DFT results

r²SCAN run on NdRu3B2 (space group P6/mmm, no. 191) (remark: 4f moments left out) finished: net moment = 0.00 μB per formula unit
r2SCAN+rVV10 run on Ag2AuIn3O6 (space group C2/m, no. 12) finished: net moment = 0.00 μB per formula unit